First-principles data

[r2SCAN+rVV10] C16H14Br2N2 [P21/c]: n-type DOS effective mass = 12 mₑ, electron effective density of states (Nc) at 300 K = 1.1e+21 per cm³, energy separation to the next conduction band = 0.00 eV, effective mass of holes = 2.6 mₑ, density of states effective mass of holes = 2.7 mₑ, Nv at 300 K = 1.1e+20 per cm³
[r2SCAN+rVV10] K3Ac3NpS8 [R-3m]: n-type DOS effective mass = 7.8 mₑ, electron effective density of states (Nc) at 300 K = 5.5e+20 per cm³, spacing of the two lowest conduction bands in the spin channel of the CBM = 0.00 eV, effective mass of holes = 7.6 mₑ, density of states effective mass of holes = 5.7 mₑ, Nv at 300 K = 3.4e+20 per cm³